DFT results

| Crystal | Symmetry | Case | measured | Theory | Remark | Result |
|---|---|---|---|---|---|---|
| Ca2Co2BSi | Immm | -1% biaxial strain in the (100) plane | - | PET-OMAD-S (machine-learned potential) | - | minimum optical phonon frequency ω_min at the Γ point (imaginary modes negative) 82.49 cm^-1 |
| chalcopyrite ZnGeAs2 | I-42d | at 1 GPa | ZnGeAs2 (I-42d) at ambient pressure: band gap = 1.15 eV | r2SCAN0 | - | calculated lowest direct band-gap energy E_dir 1.873 eV |
| K2NaCrF6 | Fm-3m | (110) surface, 11.7 Å film | - | HISS | - | surface ionisation energy 8.12 eV |
| orthorhombic Hf1 Li1 Rb1 S3 | Cmcm | V_Rb | - | HSE06 | further charges may be stable | acceptor level (−/0) above Ev 0.01 eV; acceptor level (−/0) below Ec 2.50 eV |
| rhombohedral Al4C3 | R-3m | +3.6% shear strain between [1-100] and [11-20] | - | r2SCAN | - | hole eff. mass (directional harmonic avg.) 0.716 mₑ; E_strained − E_unstrained 5.337 meV/atom; σ_shear 4.169 GPa |
| SrCaZnSb2 | Cmc21 | - | - | r2SCAN + spin-orbit coupling | The undoped crystal's own electrons and holes change the coefficient by 10 μV/K or more up to 10¹⁹ per cm³ at 600 K and up to 10¹⁹ at 900 K, and the second set's often at heavier doping and lower temperature too. Those values, of which some even have their sign reversed, hang on the gap, and on giving electrons and holes the same relaxation time. r2SCAN usually makes a gap too narrow. HSE06 gives these bands a gap of 0.42 eV | thermopower S (undoped, c direction, 300 K) 369 uV/K; thermopower S (undoped, c direction, 600 K) 202 uV/K; thermopower S (undoped, c direction, 900 K) 147 uV/K |
| orthorhombic Ni6 Sc1 Zr5 | Immm | - | - | r2SCAN | - | average Bader volume of Sc 10.5 Å3; average Bader volume of Zr 14.7 Å3; average Bader volume of Ni 18.3 Å3 |
| NaSrP | P-62m | electrons | - | HSE06 + spin-orbit coupling | - | maximum power factor per unit relaxation time (PF/τ) for Seebeck magnitudes ≥ 100 μV/K at 300 K 2.4 ×10¹⁰ W/(m K² s); maximum power factor per unit relaxation time (PF/τ) for Seebeck magnitudes ≥ 100 μV/K at 600 K 13 ×10¹⁰ W/(m K² s) |
| tetragonal Hf2 Pt4 Sb4 Ti1 | I4̄2m | - | - | r2SCAN | - | elastic constant C11 185 GPa; elastic constant C12 103 GPa; elastic constant C13 100 GPa; elastic constant C33 189 GPa; elastic constant C44 60.0 GPa; elastic constant C66 66.6 GPa |
| triclinic Hg3 I2 Sb2 | P1̄ | - | - | rVV10 | doubtful: it relaxed to a cell whose proportions differ from the given one's by over 8%; without LO-TO splitting | highest phonon wavenumber at q = 0 (without LO–TO splitting) 165 cm^-1 |
| Sc4NSe2S | P2/m | - | - | r2SCAN | - | bulk modulus K 109 GPa |
| triclinic Au1 Bi1 Cl6 K2 | P1 | - | - | HSE06 | - | calculated minimum vertical gap between the valence and conduction bands 4.37 eV; calculated band gap with SOC 3.40 eV; calculated lowest direct energy gap with spin–orbit effects 3.54 eV |
| cubic Si (100)/orthorhombic OsP₂ (101) junction | - | - | - | r2SCAN+rVV10 | - | work of separation 2.72 J/m²; d_min (film–substrate) 2.19 Å; dipole-induced potential shift at the interface -0.132 eV |
| CaLa2PtO6 | P21/c | holes | - | HSE06 + spin-orbit coupling | The holes are so heavy that they may hop rather than move in bands, which the calculation assumes | Seebeck coefficient at 900 K and a carrier concentration of 1e+18 cm⁻³ 812 uV/K; Seebeck coefficient at 900 K and a carrier concentration of 1e+19 cm⁻³ 614 uV/K; Seebeck coefficient at 900 K and a carrier concentration of 1e+20 cm⁻³ 416 uV/K; Seebeck coefficient at 900 K and a carrier concentration of 1e+21 cm⁻³ 217 uV/K |
| monoclinic Cd2 Mo1 O7 Se1 | P2₁ | - | - | HSE06 | - | ΔHf -1.42 eV/atom |
| rhombohedral Li1 Se2 Y1 | R3̄m | - | - | r2SCAN | - | root-mean-square displacement of lithium along the c axis at 298 K 0.187 Å; u_rms of Li perpendicular to c at 298 K 0.211 Å; root-mean-square displacement of yttrium along the c axis at 298 K 0.109 Å; u_rms of Y perpendicular to c at 298 K 0.086 Å; root-mean-square displacement of selenium along the c axis at 298 K 0.096 Å; u_rms of Se perpendicular to c at 298 K 0.094 Å |
| monoclinic K2 Np1 S4 Tl1 | P2/m | - | - | r2SCAN+rVV10 | - | distance to the convex hull 76 meV/atom; cohesive energy 4.02 eV/atom; density ρ 4.91 g cm⁻³; heat of formation with spin-orbit effects included -1.330 eV/atom |
| monoclinic C₉H₁₃ClO₄ | P2₁ | - | - | r2SCAN+rVV10 | - | ΔHf -0.40 eV/atom |
| AgCuCdSiTe4 | I-4 | +2% biaxial strain in the (110) plane, other dimensions held | - | HSE06 | - | calculated band gap 1.01 eV |
| tetragonal Ga6 Ir1 La1 | P4/mmm | - | - | r2SCAN | - | average Bader volume of La 23.0 Å3; average Bader volume of Ir 23.2 Å3; average Bader volume of Ga 17.5 Å3 |
| monolayer BiOCl on Sc(10-10) | - | - | - | r2SCAN+rVV10 | the sheet didn't stay whole | work of adhesion W_adh for rigid separation 4.72 J/m²; interface distance d 1.31 Å; work function Φ of the contact 3.68 eV; shift of the vacuum level caused by the 2D overlayer 1.69 eV |
| tetragonal ordered Mg₀.₂₅Zn₀.₇₅Se | P4̄m2 | lattice parameters set to CdZn₃Se₄ values | - | HSE06 | - | calculated band gap 2.48 eV |
| monoclinic Br2 I4 Np1 Tl2 | C2/m | - | - | r2SCAN+rVV10 | - | unsigned on-site spin magnetic moment (Np, w/ SOC) 2.86 Bohr magnetons |
| tetragonal Ge1 Mg5 Pt4 | P4/mmm | - | - | r2SCAN | - | N(EF) including spin-orbit coupling 0.32 per eV per atom |
| rhombohedral ordered Mg₀.₅Zn₀.₅Se | R3m | V_Se, Wyckoff site 3a, (x, y, z) = (0, 0, 0.13), atomic chemical potentials minimizing the defect formation energy | - | r2SCAN+rVV10 with HSE06 band edges | further charges may be stable | ΔHf (EF = E_VBM + Eg/2) 1.94 eV |
| Hg4CdSe2Te3 | Imm2 | +0.5% biaxial strain in the (010) plane | - | PBEsol | - | calculated band gap 0.00 eV |
| trigonal Ba2 Sb2 Sr1 | P3̄m1 | - | - | PBEsol | - | bulk modulus K 29 GPa |
| cubic Co7 Ge1 | Fm3̄m | - | - | r2SCAN | - | average volume per atom 11.2 Å³/atom |
| CrIr3 | Pm-3m | - | - | r2SCAN | - | magnetisation μ0M 0.28 T; magnitude of the spin polarisation of the Fermi-level density of states 46 %; energy of the lowest non-ferromagnetic order relative to the ferromagnetic state 97 meV per magnetic atom |
| β-zinc diphosphide | - | Pd_P (site 4 of 4), x_Pd = 3.12% | - | r2SCAN | - | lattice parameter along the a axis 8.807 Å; lattice parameter b 7.267 Å; lattice constant c 7.570 Å; avg. dopant–NN distance (4 neighbors) 2.420 Å; relative change in mean atomic volume 0.429 % |
| SrEuZrTiO6 | F-43m | - | - | r2SCAN | - | minimum titanium–oxygen bond distance d_min 1.95 Å; minimum zirconium–oxygen bond distance d_min 2.07 Å; minimum europium–oxygen bond distance d_min 2.84 Å; minimum strontium–oxygen bond distance d_min 2.84 Å |
| orthorhombic ordered Mg₀.₇₅Hg₀.₂₅O | Pmn2₁ | absolute temperature 300 K | - | r2SCAN | - | κph 11 W/(m·K); isotopically pure lattice thermal conductivity 11 W/(m·K); κph with boundary scattering for 100 nm grains 6.4 W/(m·K); thermal diffusivity of the lattice 4.5 mm²/s; volumetric heat capacity at constant volume 2.44 MJ/(m³ K); heat-capacity-weighted anharmonic linewidth-to-frequency ratio in percent 1.1 |